Computed values

We ran r2SCAN+rVV10 on the point defect Ge_Te (q = 0) (site 1 of 5) in Ge3Sb2SeTe5 (space group Cm) (supercell size: 33 atoms, reference: pure elements) and found that its defect formation enthalpy ΔH_f is 0.96 eV.
When the point defect O_i (q = 0) in beryllium dihydride (BeH2) (space group I-42d) (supercell size: 48 atoms, reference: pure elements) is calculated with hybrid DFT (HSE06) (remark: doubtful: it includes the strain energy of another functional's geometry), the defect formation enthalpy ΔH_f is -4.04 eV.
When a neutral Sc vacancy (12-fold site) in Sc2Pd2Ge3 (space group P21/m) (28-atom cell, from the pure elements) is calculated with hybrid DFT (HSE06) (remark: doubtful: it includes the strain energy of another functional's geometry), the defect formation enthalpy ΔH_f is 3.25 eV.
When a neutral F vacancy (next to 2 Y) in NaLiY2F8 (space group Cmcm) (24-atom cell, from the pure elements) is calculated with TM (remark: doubtful: it includes the strain energy of another functional's geometry), the defect formation enthalpy ΔH_f is 6.70 eV.